Calculated properties

Compound  Space group  Functional  Cell volume (8 atoms) [Å³]  Volume per atom [Å³]
ordered Cd0.25Zn0.75Se  Pmm2  HSE06  196.0  24.51